First-principles data

r²SCAN+rVV10 predicts that C10H17N3O4 in P21, #4 has a distance to the convex hull of 117 meV/atom, an E_coh per atom of 4.59 eV/atom and a crystal density of 1.48 g/cm3.
DFT-r2SCAN gives Ra2AlH7 in C2/c, #15 a distance to the convex hull of 0.0 meV/atom, an E_coh per atom of 2.76 eV/atom, a crystal density of 5.26 g/cm3 and a formation enthalpy with spin-orbit coupling of -0.476 eV/atom.
r²SCAN+rVV10 predicts that C30H18CuN2O8Re2S10 in P-1, #2 has a distance to the convex hull of 305 meV/atom, an E_coh per atom of 5.17 eV/atom, a crystal density of 2.45 g/cm3 and a formation enthalpy with spin-orbit coupling of -0.146 eV/atom.
DFT-r2SCAN gives CsInSn2F8 in P-1, #2 a distance to the convex hull of 41 meV/atom, an E_coh per atom of 4.03 eV/atom, a crystal density of 4.69 g/cm3 and a formation enthalpy with spin-orbit coupling of -2.633 eV/atom.